Formula; Space group; Case; Theory; Remark; Result
NbFeGa; Imma; -; r2SCAN with spin–orbit coupling; -; "local orbital moment on Fe for spin quantisation along the a axis 0.066 μ_B; Fe orbital moment for magnetization along the b axis 0.055 μ_B"
(100) Hf2Ta4Rh7GeSb5Te surface; P1; -; r2SCAN; -; specific surface energy 1.6 J/m^2
half-Heusler LiMgSb; F-43m; -; r2SCAN; -; magnetic moment 0.0 μ_B/atom
Sn2Sb2Se5; P-3m1; -; HSE06; -; calculated band-gap energy 0.4 eV
Zr3RuCu2; P4/mmm; -; r2SCAN; -; "wavelength at the reflectance minimum 390 nm; reflectance at the dip minimum 39 %"
Ag2Si2O5; Pbcn; -; r2SCAN; has imaginary modes; "electronic part of the relative permittivity (εel) 3.19; refraction index 1.79; Δn 0.111; optical reflectivity at photon energies below Eg 0.080; electronic dipole polarizability 12.7 Å³ per formula unit; highest LO frequency of the IR-active modes 1257 cm⁻¹"
PdAgZn2; Fm-3m; -; PET-OMAD-S (machine-learned potential); -; formation enthalpy -0.3 eV atom⁻¹
amorphous Ge0.17Si0.18S0.65; -; -; r2SCAN+D3; a learned potential made the glass; per-atom formation energy -0.476 eV atom⁻¹
CaSnS2; P4/nmm; started as Pmn21; PBEsol; -; "polycrystalline shear modulus in the Voigt-Reuss-Hill approximation 31.96 GPa; VRH-averaged elastic modulus E 81.42 GPa; elastic tensor component C11 108.8 GPa; elastic tensor component C12 55.29 GPa; elastic tensor component C13 19.51 GPa"
amorphous Si–C (18 at.% Si and 82 at.% C, ρ = 2.303 g/cm³); -; -; r2SCAN+rVV10; "a learned potential made the glass; this method failed its lab check; its conductivities tend to be low"; "diffuson thermal conductivity (Allen-Feldman) at 300 K 1.24 W/m·K; α(300 K) 0.696 mm²/s"
terbium orthophosphate; I4_1/amd; magnesium replacing terbium (Mg_Tb); r2SCAN with HSE06 band edges; further charges may be stable; "zero-phonon transition energy for electron capture by the q = 0 defect 6.52 eV; relaxation energy for electron capture in charge state 0 1.19 eV; ⟨ħω⟩ (e⁻ capture, initial q = 0) 76 meV; lower bound to the Huang-Rhys S factor for electron capture at a centre in charge state 0 15.8; classical electron capture barrier for charge state 0 5.96 eV; luminescence band maximum for radiative capture of an electron by the defect with charge 0 5.33 eV"
monoclinic scandium(III) oxide; -; carbon replacing oxygen (C_O), site 2a at 0 0 0, in the growth that favours it most; r2SCAN with HSE06 band edges; further charges may be stable; "formation energy in the +4 charge state with the Fermi level at the valence band maximum -5.18 eV; formation energy in the +3 charge state with the Fermi level at the valence band maximum -3.29 eV; formation energy in the 0 charge state with the Fermi level at the valence band maximum 3.69 eV; formation energy in the -1 charge state with the Fermi level at the valence band maximum 6.24 eV"